Calculated properties

rVV10 gives ZrTiGeS6 [P3m1] a lowest optical phonon at the zone centre (negative if imaginary) of 26.74 cm⁻¹.
r2SCAN meta-GGA gives SrAg3Ga2 [P6/mmm] a resistivity times mean free path, ρλ (along c) of 10.89 10⁻¹⁶ Ω m².
HSE06 hybrid DFT predicts that the point defect Va_Cl in C6H5Cl2NaO4S [P21/c] has a transition level above valence band (0/-1) of 3.72 eV and a transition level below conduction band (0/-1) of 1.07 eV.
HSE06+SOC predicts that ZnSe/Hg0.5Zn0.5S0.875Te0.125 grown on ZnSe(001) has an electron barrier from the first layer into the second of -1.045 eV, a hole barrier from the first layer into the second of -0.096 eV, a computed first layer's gap of 2.323 eV and a computed second layer's gap of 1.182 eV.
PBEsol+U gives the europium mercury tin sulfide EuHgSnS4 [Ama2] a strongest infrared line of 150 cm-1, a strongest infrared line's intensity of 331 km/mol, a total infrared intensity of 2054 km/mol and a highest polar longitudinal frequency of 381 cm-1.
DFT (PBEsol) gives RbK2P [Fm-3m] (remark: doubtful) a mean electronic relative permittivity of 6.442 and a long-wavelength refractive index (mean over directions) of 2.538.
HSE06 hybrid DFT gives Al5GeV3SiO16 [P1] a net moment of 0.0 μB per atom.
r²SCAN+SOC gives the lanthanum aluminum oxide LaAlO3 [P-1] a valence spin splitting of 0.00 meV, a valence spin splitting coefficient α of 0.00 eV Å, a conduction spin splitting of 0.00 meV and a conduction spin splitting coefficient α of 0.00 eV Å.